Calculated properties

Formula & Symmetry & Theory & Remark & Result \\
\hline
Mn₂Fe₆H & Fm3̄m, cubic & r2SCAN meta-GGA & - & total spin moment per formula unit 4.88 μB \\
LaSiBr & P3̄m1, trigonal & r2SCAN+D4 & - & total spin moment 0.00 μB/formula unit \\
Mn₄Pd₅Zn & P4/mmm, tetragonal & r2SCAN meta-GGA & - & total spin moment 0.00 μB per formula unit \\
PtNO2F6 & Cmmm & PBEsol+SOC & - & total spin moment 0.48 μB/formula unit \\
VOF3 & Imm2 & r2SCAN+D4 & - & net magnetic moment 0.00 μB/formula unit \\
Sr₂MnGaO₅ & Ima2, orthorhombic & r2SCAN meta-GGA & - & net magnetic moment per formula unit 0.00 μB \\
ZrMoSi₆ & P4/mmm, tetragonal & HISS & another spin order may be lower & net magnetic moment 0.71 μB per formula unit \\
TmYBi₂ & R3̄m, rhombohedral & r2SCAN meta-GGA & 4f moments left out & total magnetic moment per formula unit 0.00 μB \\
Cr₂MnRh₆ & C2/m, monoclinic & r2SCAN meta-GGA & - & total magnetic moment 0.00 μB/formula unit \\
C11b Zr₂Pd & - & r2SCAN meta-GGA & - & total magnetic moment 0.00 μB/formula unit \\
V₄Zn₅ & I4/mmm, tetragonal & r2SCAN meta-GGA & - & total magnetic moment 0.00 μB per formula unit \\
Eu₃FeO & Pm3̄m, cubic & DFT (PBEsol) & another spin order may be lower & magnetic moment 23.62 μB/formula unit \\